Calculated properties

Calculations on InAlPSb (space group Pmmm, No. 47) with PBEsol yield a V/N of 21 Å3/atom. Calculations on Sc5MnPt6 (space group Immm) with r2SCAN yield a density of states at the Fermi level of 0.49 per eV per atom. With r2SCAN+rVV10 with HSE06 band edges, we obtain for Pbca HfO2(010) on F-43m ZnS(110) a barrier height for holes going from the film to the substrate of -2.26 eV and a barrier height for electrons going from the substrate to the film of 0.348 eV. With r2SCAN+rVV10, we obtain for Co<sub>2</sub>MnGe(110)/Cu<sub>3</sub>TaSe<sub>4</sub>(110) (remark: this method failed a lab check: work of separation) a work of separation per unit area of 1.38 J/m^2. With r2SCAN+rVV10, we obtain for LiCeBrCl4 (space group C2/m) a hole effective mass along a direction 26° from [10−1] of 1.8 mₑ, a [101] hole mass of 7.1 mₑ and a m<sub>h</sub>* along b of 20 mₑ. With r2SCAN, we obtain for In<sub>2</sub>Ga<sub>2</sub>P<sub>3</sub>As (space group Pm, No. 6) (-0.75% biaxial strain in the (001) plane) a lattice constant a of 6.953 Å, a length of lattice vector b of 4.017 Å, a unit-cell edge length c of 7.068 Å, a calculated density of 4.779 g cm⁻³, a ⟨d<sub>NN</sub>⟩ of 2.428 Å and a minimum first-shell distance around P of 2.369 Å. With PBEsol, we obtain for Gd<sub>2</sub>B<sub>3</sub>C<sub>2</sub> (space group Cmmm, No. 65) a plasma energy of the carriers of each spin of 2.5 eV, a DOS at E<sub>F</sub> per spin channel of 0.16 per eV per atom, a spin-resolved e–ph coupling parameter, either spin of 0.44 and a transport EPC parameter in each spin channel of 0.46. With r2SCAN, we obtain for NbV5Sb2 (space group P-4m2) an average interband ε₂ between 800 and 2500 nm of 48. With HSE06 + spin-orbit coupling, we obtain for intermetallic Li<sub>2</sub>MgPb (space group Fm-3m, No. 225) an intrinsic S at 300 K of 2 μV K⁻¹, an intrinsic S at 600 K of 3 μV K⁻¹ and an intrinsic S at 900 K of 4 μV K⁻¹. With r2SCAN, we obtain for La<sub>3</sub>Ge<sub>2</sub>Si<sub>2</sub> (space group C2/m, No. 12) a V/N of 25 Å3/atom. Calculations on RhPd6Pt5 (space group Immm) with r2SCAN yield a Curie temperature T<sub>C</sub> of 375 K, a T<sub>MF</sub> of 524 K, a paramagnetic Curie temperature θ<sub>p</sub> of 457 K and a width of the magnon spectrum of 873 meV. With r2SCAN, we obtain for the copper vanadium oxide CuV<sub>3</sub>O<sub>8</sub> (space group P-1, No. 2) a distance to the convex hull of 27 meV per atom, an E<sub>coh</sub> of 5.61 eV/atom and a calculated density of 3.79 g cm⁻³. With r2SCAN+U, we obtain for the calcium manganese fluoride CaMn<sub>2</sub>F<sub>10</sub> (space group C2, No. 5) an electron effective mass m* of 1.70 mₑ. Calculations on C<sub>10</sub>H<sub>10</sub>N<sub>2</sub>O<sub>2</sub>S (space group Cc, No. 9) with r2SCAN+rVV10 yield a mean Bader basin volume V<sub>Bader</sub> of C of 9.5 Å^3, a mean Bader basin volume V<sub>Bader</sub> of H of 6.0 Å^3, a mean Bader basin volume V<sub>Bader</sub> of O of 16.9 Å^3, a mean Bader basin volume V<sub>Bader</sub> of N of 15.4 Å^3 and a mean Bader basin volume V<sub>Bader</sub> of S of 24.8 Å^3. Calculations on the lanthanum bismuth iron oxide LaBi<sub>4</sub>Fe<sub>5</sub>O<sub>15</sub> (space group P1, No. 1) with HSE06 yield a highest Fe on-site moment magnitude within atom-centered spheres of 3.98 μB. Calculations on HfZr5N4 (space group C2/m) with r2SCAN yield an unscreened plasma frequency of 3.33 eV, an RMS Fermi velocity of 3.60 ×10⁵ m/s, a ρ·λ of 17.3 ×10⁻¹⁶ Ω m², a lowest Drude plasma frequency of 2.43 eV, a largest principal value of ω<sub>p</sub> of 4.17 eV and a ρλ along the most favorable axis of 11.2 ×10⁻¹⁶ Ω m². With r2SCAN, we obtain for intermetallic La<sub>2</sub>RhCu<sub>2</sub> (space group C2/m, No. 12) a zz component of the Rh electric-field-gradient tensor in its principal axis system of -12.3 ×10²¹ V/m² and an EFG asymmetry (Rh) of 0.65. With rev-vdW-DF2, we obtain for TiGeO4 (space group I-4m2) (-2.4% biaxial strain in the (001) plane) (remark: doubtful) a hole conductivity effective mass (directional harmonic mean) of 2.575 mₑ. With PBEsol+DMFT, we obtain for a neutral native O interstitial in yttrium copper oxide YCuO<sub>3</sub> (space group Pnma, No. 62) (40-atom cell) a largest screened d-shell local moment in the paramagnetic phase of 0.316 μB and a maximum short-time (τ = 0) d-shell moment of 1.015 μB. Calculations on Sr2BiFeO6 (space group P21/c) with r2SCAN+U yield a square root of the per-axis mean-square displacement (MSD) of Sr at 0 K of 0.041 Å, a square root of the per-axis mean-square displacement (MSD) of Bi at 0 K of 0.026 Å, a square root of the per-axis mean-square displacement (MSD) of Fe at 0 K of 0.038 Å and a square root of the per-axis mean-square displacement (MSD) of O at 0 K of 0.061 Å. Calculations on Zn<sub>2</sub>SiGeP<sub>4</sub> (space group Pm, No. 6) (1 + 1 superlattice) with PBEsol yield a DOS within ~0.4 eV of E<sub>F</sub> of 0.150 states/eV per atom. With r2SCAN, we obtain for Cd4S3Te (space group Cm) (-1.5% uniaxial strain along [100]) a V/N of 28 Å3/atom. With r2SCAN, we obtain for Ca5Ir6O18 (space group Im-3) a maximum on-site magnetic moment of 0.54 μB, a μ<sub>0M</sub> of 0.06 T, an absolute spin polarisation at the Fermi level of 63 % and a ferromagnetic stabilization energy relative to the lowest competing magnetic order of -24 meV per magnetic atom. Calculations on Ba vacancy in BaV8O21 (space group P-1) (in the growth that favours it most) with r2SCAN with HSE06 band edges (remark: further charges may be stable) yield a ΔE<sub>f</sub>(q = +2) with the Fermi energy at the VBM of 1.34 eV, a ΔE<sub>f</sub>(q = +1) with the Fermi energy at the VBM of 2.73 eV, a ΔE<sub>f</sub>(q = 0) with the Fermi energy at the VBM of 4.13 eV and a ΔE<sub>f</sub>(q = -2) with the Fermi energy at the VBM of 6.37 eV.